Calculated properties

When tetragonal Sn₄Pt₃MnBa₂ (space group No. 115) is calculated with r²SCAN, the absolute value of eQV_zz/h at the manganese nucleus is 5.32 MHz and the highest Mn NQR frequency is 1.59 MHz.
When cubic PdMgAs (space group No. 216) is calculated with r²SCAN, the mean Mg Bader volume is 6.0 Å³, the mean Pd Bader volume is 23.5 Å³ and the mean As Bader volume is 25.4 Å³.
We ran r²SCAN on tetragonal PtLaSr₂ (space group No. 129) and found that its modulus of elasticity in shear is 13.7 GPa, its E is 34.7 GPa, its Poisson's ratio is 0.27, its volumetric mass density is 5.09 g/cc, its B is 23.9 GPa and its universal elastic anisotropy index is 0.28.
When the InAs₁₋ₓPₓ (x = 0.25)/InAs₁₋ₓPₓ (x = 0.625) heterojunction, pseudomorphic on InAs₀.₂₅P₀.₇₅(001) is calculated with HSE06 + spin-orbit coupling, the conduction band step from InAs₀.₇₅P₀.₂₅ to InAs₀.₃₇₅P₀.₆₂₅ is 0.176 eV, the valence band step from InAs₀.₃₇₅P₀.₆₂₅ to InAs₀.₇₅P₀.₂₅ is 0.206 eV, the computed bandgap of InAs₀.₇₅P₀.₂₅ is 0.564 eV and the computed bandgap of InAs₀.₃₇₅P₀.₆₂₅ is 0.945 eV.